{"formula": "tetragonal AlZn4Sr2Ge3", "sg": "P-4m2, tetragonal", "xc": "r2SCAN", "energy above the ground-state hull [meV per atom]": 23, "E_coh [eV atom⁻¹]": 2.89, "electronic density of states at the Fermi level N(E_F) [per eV per atom]": 0.22, "bare Sommerfeld coefficient [mJ/(mol K²)]": 5.1, "mass per unit volume [g/cm3]": 5.63}
{"formula": "tetragonal Pt12Ni3Mo", "sg": "P4/mmm, tetragonal", "xc": "r2SCAN", "energy above the ground-state hull [meV per atom]": 31, "E_coh [eV atom⁻¹]": 5.62, "electronic density of states at the Fermi level N(E_F) [per eV per atom]": 1.04, "bare Sommerfeld coefficient [mJ/(mol K²)]": 39.2, "mass per unit volume [g/cm3]": 18.66, "formation energy with SOC [eV atom⁻¹]": -0.127}
{"formula": "rhombohedral Mn3Ag4CsCl12", "sg": "R32, rhombohedral", "xc": "r2SCAN+U+rVV10", "energy above the ground-state hull [meV per atom]": 98, "electronic density of states at the Fermi level N(E_F) [per eV per atom]": 0.46, "bare Sommerfeld coefficient [mJ/(mol K²)]": 21.6, "mass per unit volume [g/cm3]": 3.64}
{"formula": "orthorhombic Pt2Sr3Sb3", "sg": "Cmcm, orthorhombic", "xc": "r2SCAN+rVV10", "energy above the ground-state hull [meV per atom]": 30, "E_coh [eV atom⁻¹]": 4.37, "electronic density of states at the Fermi level N(E_F) [per eV per atom]": 0.28, "bare Sommerfeld coefficient [mJ/(mol K²)]": 5.28, "mass per unit volume [g/cm3]": 7.99, "formation energy with SOC [eV atom⁻¹]": -1.042}
{"formula": "monoclinic Mo2YLaC3", "sg": "Cm, monoclinic", "xc": "r2SCAN", "energy above the ground-state hull [meV per atom]": 47, "E_coh [eV atom⁻¹]": 6.34, "electronic density of states at the Fermi level N(E_F) [per eV per atom]": 0.49, "bare Sommerfeld coefficient [mJ/(mol K²)]": 8.12, "mass per unit volume [g/cm3]": 6.80}
{"formula": "tetragonal NiSrPN", "sg": "P4/nmm, tetragonal", "xc": "r2SCAN", "energy above the ground-state hull [meV per atom]": 0.0, "E_coh [eV atom⁻¹]": 4.69, "electronic density of states at the Fermi level N(E_F) [per eV per atom]": 0.39, "bare Sommerfeld coefficient [mJ/(mol K²)]": 3.68, "mass per unit volume [g/cm3]": 5.34}
{"formula": "tetragonal Cu6SrAs4", "sg": "I4/mmm, tetragonal", "xc": "r2SCAN", "energy above the ground-state hull [meV per atom]": 21, "E_coh [eV atom⁻¹]": 3.59, "electronic density of states at the Fermi level N(E_F) [per eV per atom]": 0.32, "bare Sommerfeld coefficient [mJ/(mol K²)]": 8.1, "mass per unit volume [g/cm3]": 6.94}
{"formula": "monoclinic Fe2Hf2Si2C", "sg": "C2/m, monoclinic", "xc": "r2SCAN", "energy above the ground-state hull [meV per atom]": 127, "E_coh [eV atom⁻¹]": 6.14, "electronic density of states at the Fermi level N(E_F) [per eV per atom]": 0.35, "bare Sommerfeld coefficient [mJ/(mol K²)]": 5.74, "mass per unit volume [g/cm3]": 9.62, "formation energy with SOC [eV atom⁻¹]": -0.564}